DFT results

* Ti3TaC (Pm-3m): SevenNet-l3i5 (machine-learned potential) unit cell volume 74.26 Å³, number of formula units Z 1